Task: estimate the r²SCAN-L result for HfPd₄Sn₃ in #166.
Answer: density of states within about 0.2 eV of the Fermi level 0.454 states/eV per atom

Q: What does DFT (PBEsol) give for GaIn₄Sb₅ in #166 (external pressure of 3 GPa)?
A: The density of states within about 0.2 eV of the Fermi level is 0.542 states/eV per atom.